Calculated properties

Q: What does DFT-r2SCAN give for KSmP$_2$S$_6$ (P2$_1$) (remark: signs depend on the cell's orientation)?
A: The linear electro-optic coefficient r$_{52}$ is -0.13 pm/V and the linear electro-optic coefficient r$_{63}$ is 0.02 pm/V.

Q: What does DFT-r2SCAN give for GaAsO4 (C2221) (remark: signs depend on the cell's orientation)?
A: The linear electro-optic coefficient r$_{63}$ is 0.36 pm/V, the linear electro-optic coefficient r$_{52}$ is 0.30 pm/V and the linear electro-optic coefficient r$_{41}$ is -0.29 pm/V.